DFT results

formula  symmetry  functional  remark  magnetic moment [μB per formula unit]
trigonal CsYMnCl6  P-31m  DD-r2SCANH  another spin order may be lower  5.00
monoclinic Fe2Pt6CuAg  Cm  rSCAN  another spin order may be lower  8.21
PrMn2GeSi  I4mm  DFT (r2SCAN)  4f moments left out  0.00
trigonal Be18Al2SiC11  P-3m1  DFT (r2SCAN)  -  0.00
hexagonal WNiB  P-62m  DFT (r2SCAN)  -  0.00
monoclinic HfW2O8  P2  r2SCANh  -  0.00
monoclinic Cs4IrSO3  Cm  DFT-LDA  doubtful: the smearing may have much effect on the result; another spin order may be lower  1.11
BiFe2SnO6  P1  r2SCAN+U  -  1.0
tetragonal Ga4SnSb2Te  I-42m  DFT (r2SCAN)  -  0.00
tetragonal MoTlOF2  P4/mmm  DFT-LDA  doubtful  0.00
orthorhombic Ga7Ge2Sb9H2  Amm2  DFT (r2SCAN)  -  0.00
orthorhombic Zn2InGe2As5  C2221  r2SCAN+rVV10  -  0.00